Calculated properties

orthorhombic ZrCaO3 in Pnma
functional: PBEsol
static dielectric constant: 40.7
experimental value: static permittivity 28 (perovskite, ceramic, approximate)

zinc-blende ZnS, under uniaxial strain of -2% in the [111] direction
functional: PBEsol
static dielectric constant: 8.9
experimental value: unstrained ZnS (sphalerite, F-43m): static permittivity 8.3 (mineral)

rock-salt AgCl
functional: LDA
static dielectric constant: 11.3
experimental value: static permittivity 11.14 (290 K)

corundum-type In2O3 in R-3c
functional: PBE
remark: doubtful
static dielectric constant: 13.8